When GaAsSiTe [P3m1] is calculated with SevenNet-l3i5+D3(BJ) (machine-learned potential), the min. optical phonon freq. at Γ (imag. as negative) is 56.29 cm-1.
We ran r2SCAN+rVV10 on TeSe [P3121] and found that its ρ is 5.66 g cm⁻³, its formation energy ΔE<sub>cp</sub> relative to the most competing phases is 0 meV per atom and its cohesive energy (E<sub>coh</sub>) is 2.62 eV atom⁻¹.